Simulation summary

Within r2SCAN+U shifted to the HSE06 gap, NaBaCr₂F₉ (space group P2₁/c, No. 14) is found to have a static index of refraction (electronic only) of 1.53, an electronic part of the relative permittivity (εel) of 2.35, a 589 nm refractive index of 1.54, a birefringence Δn at long wavelengths of 0.004, a refractive-index anisotropy at 589 nm of 0.005 and an Abbe number of 69. Cr3Sb(PO4)4 (space group Pm) was studied in r2SCAN+U shifted to the HSE06 gap, where its static index of refraction (electronic only) equals 1.91, its electronic part of the relative permittivity (εel) equals 3.65, its 589 nm refractive index equals 1.97, its birefringence Δn at long wavelengths equals 0.026, its refractive-index anisotropy at 589 nm equals 0.021 and its E_onset (direct absorption, α = 1/μm) equals 2.78 eV. Within r2SCAN+rVV10 shifted to the HSE06 gap, BaPtCl4 (space group I-4m2) is found to have a static index of refraction (electronic only) of 1.80, an electronic part of the relative permittivity (εel) of 3.22, a 589 nm refractive index of 1.83, a birefringence Δn at long wavelengths of 0.181, a refractive-index anisotropy at 589 nm of 0.198 and an Abbe number of 32. CsPbErCl6 (space group P312) was studied in r2SCAN+rVV10 shifted to the HSE06 gap, where its static index of refraction (electronic only) equals 1.72, its electronic part of the relative permittivity (εel) equals 2.94, its 589 nm refractive index equals 1.75, its birefringence Δn at long wavelengths equals 0.036, its refractive-index anisotropy at 589 nm equals 0.042 and its Abbe number equals 30. RbCrBr₃ (space group P-1, No. 2) was studied in r2SCAN+U+rVV10 shifted to the HSE06 gap, where its static index of refraction (electronic only) equals 1.81, its electronic part of the relative permittivity (εel) equals 3.27, its 589 nm refractive index equals 1.85, its birefringence Δn at long wavelengths equals 0.051, its refractive-index anisotropy at 589 nm equals 0.059 and its Abbe number equals 23. Within r2SCAN+rVV10 shifted to the HSE06 gap, Cs₄HgSb₂ (space group R-3m, No. 166) is found to have a static index of refraction (electronic only) of 2.40, an electronic part of the relative permittivity (εel) of 5.77, a 589 nm refractive index of 3.20, a birefringence Δn at long wavelengths of 0.611, a refractive-index anisotropy at 589 nm of 1.577 and an E_onset (direct absorption, α = 1/μm) of 1.94 eV. Within r2SCAN+U shifted to the HSE06 gap, CuMg30NiO32 (space group P4/mmm) is found to have a static index of refraction (electronic only) of 1.66, an electronic part of the relative permittivity (εel) of 2.75, a 589 nm refractive index of 1.67, a birefringence Δn at long wavelengths of 0.006, a refractive-index anisotropy at 589 nm of 0.007 and an Abbe number of 72. La₂SiO₄(CN₂) (space group P2₁/c, No. 14) was studied in r2SCAN shifted to the HSE06 gap, where its static index of refraction (electronic only) equals 1.92, its electronic part of the relative permittivity (εel) equals 3.67, its 589 nm refractive index equals 1.95, its birefringence Δn at long wavelengths equals 0.165, its refractive-index anisotropy at 589 nm equals 0.180 and its Abbe number equals 42. Within r2SCAN+U shifted to the HSE06 gap, K2NaUBr8 (space group P2/m) is found to have a static index of refraction (electronic only) of 1.77, an electronic part of the relative permittivity (εel) of 3.15, a 589 nm refractive index of 1.80, a birefringence Δn at long wavelengths of 0.062, a refractive-index anisotropy at 589 nm of 0.252 and an E_onset (direct absorption, α = 1/μm) of 1.77 eV. Within r2SCAN+U shifted to the HSE06 gap, CoPO₄ (cobalt(III) phosphate) (space group Pca2₁, No. 29) is found to have a static index of refraction (electronic only) of 1.76, an electronic part of the relative permittivity (εel) of 3.11, a 589 nm refractive index of 1.87, a birefringence Δn at long wavelengths of 0.026, a refractive-index anisotropy at 589 nm of 0.037 and an Abbe number of 7.6. C8H8N2O4S2 (space group P-1) was studied in r2SCAN+rVV10 shifted to the HSE06 gap, where its static index of refraction (electronic only) equals 1.73, its electronic part of the relative permittivity (εel) equals 2.99, its 589 nm refractive index equals 1.76, its birefringence Δn at long wavelengths equals 0.207, its refractive-index anisotropy at 589 nm equals 0.233 and its Abbe number equals 30. Tl2SeBr2Cl4 (space group I4/mmm) was studied in r2SCAN+rVV10 shifted to the HSE06 gap, where its static index of refraction (electronic only) equals 2.42, its electronic part of the relative permittivity (εel) equals 5.83, its 589 nm refractive index equals 2.63, its birefringence Δn at long wavelengths equals 0.155, its refractive-index anisotropy at 589 nm equals 0.276 and its Abbe number equals 7.1. CuMgO2 (space group P21/m) was studied in r2SCAN shifted to the HSE06 gap, where its static index of refraction (electronic only) equals 2.06, its electronic part of the relative permittivity (εel) equals 4.25, its 589 nm refractive index equals 2.16, its birefringence Δn at long wavelengths equals 0.409, its refractive-index anisotropy at 589 nm equals 0.508 and its Abbe number equals 13. Within r2SCAN+U shifted to the HSE06 gap, MgZn₂Mn₃O₈ (space group P1, No. 1) is found to have a static index of refraction (electronic only) of 2.20, an electronic part of the relative permittivity (εel) of 4.83, a 589 nm refractive index of 2.32, a birefringence Δn at long wavelengths of 0.162, a refractive-index anisotropy at 589 nm of 0.180 and an E_onset (direct absorption, α = 1/μm) of 2.58 eV. Within r2SCAN+rVV10 shifted to the HSE06 gap, EuHI (space group P4/nmm, No. 129) is found to have a static index of refraction (electronic only) of 2.16, an electronic part of the relative permittivity (εel) of 4.67, a 589 nm refractive index of 2.30, a birefringence Δn at long wavelengths of 0.032, a refractive-index anisotropy at 589 nm of 0.040 and an E_onset (direct absorption, α = 1/μm) of 2.63 eV. ScNb3S6 (space group P6322) was studied in r2SCAN shifted to the HSE06 gap, where its static index of refraction (electronic only) equals 3.50, its electronic part of the relative permittivity (εel) equals 12.3, its 589 nm refractive index equals 4.60, its birefringence Δn at long wavelengths equals 0.495, its refractive-index anisotropy at 589 nm equals 1.424 and its E_onset (direct absorption, α = 1/μm) equals 1.38 eV.